Computed values

Calculations on CeCoGe (P4/nmm) with DFT (r2SCAN) yield a density of states at the Fermi level of 1.23 per eV per atom.
Calculations on CaZn₂Al₄ (Cmmm, orthorhombic) with DFT (r2SCAN) yield a density of states at the Fermi level of 0.29 per eV per atom.
Calculations on La3Fe2Si7 (Cmmm) with DFT (r2SCAN) yield a density of states at the Fermi level of 0.38 per eV per atom.
Calculations on Sr₂Ni₃CuSi₂ (P3m1, trigonal) with DFT (r2SCAN) yield a density of states at the Fermi level of 0.47 per eV per atom.
Calculations on MoFe₄Cu (F-43m, cubic) with DFT (r2SCAN) yield a density of states at the Fermi level of 0.37 per eV per atom.
With DFT (r2SCAN), we obtain for Hf₄Ni₃Pd (Pmm2, orthorhombic) a density of states at the Fermi level of 0.59 per eV per atom.
With DFT (r2SCAN), we obtain for Hf5Zr3N2 (Ibam) a density of states at the Fermi level of 0.83 per eV per atom.
Calculations on Sc₄ZrIn₂ (P-1, triclinic) with DFT (r2SCAN) yield a density of states at the Fermi level of 0.67 per eV per atom.
With DFT (r2SCAN), we obtain for Y₂IrAuIn₄ (Amm2, orthorhombic) a density of states at the Fermi level of 0.35 per eV per atom.
Calculations on ScTi₂Ir₉ (P4/mmm, tetragonal) with DFT (r2SCAN) yield a density of states at the Fermi level of 0.90 per eV per atom.
Calculations on Pr₂Pd₃Ge₅ (Ibam, orthorhombic) with DFT (r2SCAN) yield a density of states at the Fermi level of 0.30 per eV per atom.
Calculations on Ag₂BiGeTe₄ (I-42m, tetragonal) with r2SCAN+rVV10 yield a density of states at the Fermi level of 0.30 per eV per atom.
With DFT (r2SCAN), we obtain for Zr₄Ru₇Si₆ (Im-3m, cubic) a density of states at the Fermi level of 0.51 per eV per atom.
Calculations on Mg₂Pd₄Sn₃ (C2/m, monoclinic) with DFT (r2SCAN) yield a density of states at the Fermi level of 0.34 per eV per atom.
With DFT (r2SCAN), we obtain for Ti₃Pt₃Al₂ (P6₃/mcm, hexagonal) a density of states at the Fermi level of 0.48 per eV per atom.
Calculations on La₈GeAs₃Te₄ (R-3m, rhombohedral) with r2SCAN+rVV10 yield a density of states at the Fermi level of 0.41 per eV per atom.
With r2SCAN+rVV10, we obtain for LaMgBi2 (P4/mmm) a density of states at the Fermi level of 0.52 per eV per atom.
Calculations on Sc3Mg3Ag2 (Pmmm) with DFT (r2SCAN) yield a density of states at the Fermi level of 0.66 per eV per atom.
With DFT (r2SCAN), we obtain for Y3Pd13B2 (P6/mmm) a density of states at the Fermi level of 0.34 per eV per atom.
With DFT (r2SCAN), we obtain for ZrPd₅As (P4/mmm, tetragonal) a density of states at the Fermi level of 0.37 per eV per atom.
Calculations on ScZrAs (P4/nmm, tetragonal) with DFT (r2SCAN) yield a density of states at the Fermi level of 0.87 per eV per atom.
Calculations on RuZn3 (I4/mmm) with DFT (r2SCAN) yield a density of states at the Fermi level of 0.20 per eV per atom.
Calculations on Na₁₅Sn₄ (I-43d, cubic) with DFT (r2SCAN) yield a density of states at the Fermi level of 0.57 per eV per atom.
With DFT (r2SCAN), we obtain for Y₃Cu₂ (P4/mbm, tetragonal) a density of states at the Fermi level of 0.96 per eV per atom.